Computed values

When Sn on Ga's site next to Sn on Ga's site in wurtzite GaN (P63mc) is calculated with HSE06, the ε(2+/+) − Ev is 3.06 eV and the Ec − ε(2+/+) is 0.13 eV.